Simulation summary

Task: estimate the r²SCAN result for tetragonal ordered Sc0.5Al0.5N (No. 123) (-1.2% biaxial strain in the (001) plane).
Answer: softest optical mode frequency at q = 0 (negative if unstable) 16.25 cm⁻¹

Q: What does G0W0 from r2SCAN give for orthorhombic ordered GeTe0.25Se0.75 (No. 31)?
A: The computed QP gap at the G0W0 level is 0.82 eV.

Task: estimate the HSE06 result for tetragonal BaLa2ZnS5 (No. 140).
Answer: computed bandgap energy 2.3 eV

Q: What does r²SCAN give for Zr2Ni2Si3 (Cmcm)?
A: The bulk elastic modulus is 172 GPa.

Task: estimate the r2SCAN+rVV10 result for trigonal MgTi8S16 (No. 164) (remark: metallic, and in good metals electrons carry most of the heat).
Answer: ratio of bulk to shear moduli (K/G) 1.46, longitudinal speed of sound 5.43 km/s, transverse sound velocity 3.25 km/s, average sound velocity 3.60 km/s, Debye temperature TD 401 K and minimum lattice thermal conductivity κ_min 0.93 W/mK

Q: What does r²SCAN give for MgNi2As (Cmcm)?
A: The average atomic basin volume of magnesium from Bader analysis is 5.7 Å^3, the average atomic basin volume of nickel from Bader analysis is 15.7 Å^3 and the average atomic basin volume of arsenic from Bader analysis is 18.3 Å^3.

Task: estimate the r2SCAN + SOC result for skutterudite IrP3 (remark: The undoped crystal's own electrons and holes change the coefficient by 10 μV/K or more up to 10¹⁸ per cm³ at 600 K and up to 10¹⁹ at 900 K, and the second set's often at heavier doping and lower temperature too. Those values hang on the gap, and on giving electrons and holes the same relaxation time. r2SCAN usually makes a gap too narrow. HSE06 gives these bands a gap of 0.78 eV).
Answer: σ/τ (undoped, 300 K) 0.0029 ×10¹⁸ per Ω m s, σ/τ (undoped, 600 K) 0.25 ×10¹⁸ per Ω m s and σ/τ (undoped, 900 K) 1.2 ×10¹⁸ per Ω m s

Task: estimate the HSE06 result for HfOSe (P4/nmm) (-2.25% biaxial strain in the (110) plane, other dimensions held).
Answer: computed bandgap energy 1.4 eV

Q: What does PBEsol give for rhombohedral NaCdI3 (No. 148) (+2% biaxial strain in the (0001) plane, other dimensions held)?
A: The computed bandgap energy is 2.2 eV.

Task: estimate the r2SCAN+rVV10 result for the (011) surface of orthorhombic BaI2.
Answer: γ_surf 0.3 J m-2

Task: estimate the r²SCAN result for Pd5CuAu6 (Cmmm).
Answer: Cu-site Vzz -0.05 ×10²¹ V/m², absolute value of the nuclear quadrupole coupling constant of copper 0.270 MHz and highest-frequency Cu NQR line 0.135 MHz

Task: estimate the r2SCAN+rVV10 result for monoclinic K3RuCl6 (No. 14).
Answer: local magnetic moment on Ru 0.75 μ_B

Task: estimate the r²SCAN result for Pd2AsSe (P21/c).
Answer: shortest Pd–As bond length 2.49 Å and shortest Pd–Se bond length 2.53 Å

Task: estimate the TM result for cubic Cu3AuN (No. 221).
Answer: density of states N(E) averaged over approximately EF ± 0.2 eV 0.441 states/eV per atom

Q: What does r²SCAN give for ZrCd (P4/nmm)?
A: The reflectivity (450 nm) is 53 %, the reflectivity (550 nm) is 58 %, the reflectivity (633 nm) is 54 % and the reflectivity (650 nm) is 54 %.

Task: estimate the r2SCAN+rVV10 with HSE06 band edges result for N_Se in orthorhombic Ag2SnSe2S (No. 36) (in the growth that favours it most) (remark: further charges may be stable).
Answer: formation energy in the 0 charge state with the Fermi level at the valence band maximum 3.68 eV and formation energy in the -1 charge state with the Fermi level at the valence band maximum 4.22 eV